Simulation summary

Zr2Ti3N5 [Immm], neutral Ti vacancy (site 1 of 2), 50-atom cell by PBEsol => mean density of states in a window of roughly ±0.4 eV centred on E_F 0.372 states/eV per atom
Cs₃CuMn₂Cl₉ [C2/m] by r2SCAN+U+rVV10 => magnetic moment 0.00 μB per atom
Mg2HfO4 [C2/m] by QSGW => computed minimum direct energy gap 7.225 eV
(110)-oriented LaAg₈Al₄ surface [I4/mmm], LaAl₂ termination above 2 Ag by r2SCAN => vacuum work function 3.03 eV
rubidium aluminum molybdate [P3̄m1] by r2SCAN => magnitude of e²qQ/h at the Al site 0.247 MHz, max. NQR freq. (Al) 0.074 MHz, EFG V_zz (Mo) 2.81 ×10²¹ V/m², Mo-site field-gradient asymmetry parameter 0.00, magnitude of e²qQ/h at the Mo site 1.50 MHz, max. NQR freq. (Mo) 0.449 MHz
ZnMnF₄ [C2/c] by r2SCAN+U shifted to the HSE06 gap => b-axis refractive index at 589 nm 1.54, n (λ = 589 nm, E at 10° to c) 1.54, principal refractive index at 589 nm (axis close to the bc-plane normal) 1.55
Ir3Ga [Imm2] by r2SCAN => average interband ε₂ between 800 and 2500 nm 43
Cu₆SnWSe₈ [F4̄3m], point defect W_Sn by r2SCAN with HSE06 band edges (remark: further charges may be stable) => (+2/+1) CTL above the VBM 0.54 eV, (+2/+1) CTL below the CBM 0.51 eV, (+1/0) CTL above the VBM 0.78 eV, (+1/0) CTL below the CBM 0.27 eV
Sr₃Pd₂Sn₃ [C2/m] by r2SCAN => R at λ = 450 nm 44 %, R at λ = 550 nm 54 %, R at λ = 633 nm 55 %, R at λ = 650 nm 56 %
Sr₂MgAg₄Al₃ [P4̄m2] by r2SCAN => average Bader volume of Sr 20.0 Å^3, average Bader volume of Mg 8.3 Å^3, average Bader volume of Ag 31.9 Å^3, average Bader volume of Al 17.1 Å^3
LuYO₃ [P6₃/mmc] by r2SCAN => ab-plane hole mass 3.1 mₑ, hole effective mass along c 0.75 mₑ
vanadium monosulfide [P6₃/mmc] by HSE06 => computed smallest direct band-gap energy E_g,dir 2.76 eV
ZrTi₂N₃ [P4/nmm] by PBEsol => V/N 10.2 Å³ per atom
HgCrPuO6 [C2/c] by r2SCAN+U => EFG V_zz (Cr) 1.92 ×10²¹ V/m², Cr-site field-gradient asymmetry parameter 0.02, magnitude of e²qQ/h at the Cr site 6.96 MHz, max. NQR freq. (Cr) 3.48 MHz
Mg₈GaAl₂ [Immm] by r2SCAN => unscreened intraband plasma energy 5.49 eV, minimum unscreened plasma energy over polarizations 5.38 eV, lowest plasmon energy 12.12 eV, quasi-static Q_LSPR (−ε_1/ε_2) at 633 nm 0.92, fraction of incident sunlight absorbed by an opaque specimen 23 %, visible light transmittance of a 10 nm film 11 %
Hf₃SiO₈ [I4̄2m], Hf 4f7/2 XPS peak by HSE06 => core-level binding energy referenced to the VBM 13.78 eV